## L12 Mg3In
PET-OMAD-S (machine-learned potential) results
unit cell volume (4 atoms): 88.02 Å³

## Ba2CoWO6 (space group Fm-3m)
DFT (PBEsol) results
volume of the unit cell: 518.4 Å³
number of formula units Z: 4
volume per atom: 12.96 Å³

## SiGe7 (space group Amm2)
DFT (PBE) results
conventional cell volume: 375.9 Å³
number of formula units Z: 2

## Cs2RbAg3Sb2 (space group R-3m)
r2SCAN meta-GGA results
volume of the conventional unit cell (hexagonal axes): 889.2 Å³
number of formula units Z: 3

## TiTaAuN (space group P63mc)
r2SCAN meta-GGA results
cell volume V: 110.8 Å³
number of atoms in the cell: 8

## Sr2RuNbO6 (space group P4/mmm)
SevenNet-0 (machine-learned potential) results
unit cell volume: 132.3 Å³
number of atoms in the cell: 10
volume per atom: 13.23 Å³

## Fe3O4 (space group R-3m)
r²SCAN+U+rVV10 results
volume of the unit cell (hexagonal axes, 21 atoms): 235.2 Å³

## Y4MgFe (space group C2/m)
r2SCAN meta-GGA results
volume of the unit cell (24 atoms): 673.9 Å³

## ordered InTe0.25Se0.5S0.25 (space group Cm)
r²SCAN+D3(BJ) results
unit cell volume (16 atoms): 487.5 Å³

## Eu2SrCo6P6 (space group Immm)
PBE+U results
unit cell volume: 490.8 Å³
number of atoms in the cell: 30

## ScTe5 (space group Cm)
r²SCAN+rVV10 results
unit cell volume (12 atoms): 363.4 Å³

## Ti2N2O (space group Cmc21)
DFT (PBE) results
unit cell volume: 334.3 Å³
number of formula units Z: 4

## U3RuRh2Sn3 (space group P-6)
r2SCAN meta-GGA results
cell volume V: 190.4 Å³
number of formula units Z: 1

## Ti2Co (space group Fd-3m)
r2SCAN meta-GGA results
unit cell volume: 1402 Å³
number of formula units Z: 32

## Sr2Au3Ga (space group Pmm2)
HSE06 hybrid DFT results
volume of the unit cell (Z = 1): 154.0 Å³

## Be3Al2Si5C8 (space group P3m1)
DFT-LDA results
unit cell volume: 169.7 Å³
number of atoms in the cell: 18